r²SCAN run on cubic Zr3Mn2GaN in Fd-3m finished: net magnetic moment = 0.0 μB/atom
r²SCAN run on monoclinic SrV4O8 in C2/m finished: net magnetic moment = 0.5 μB/atom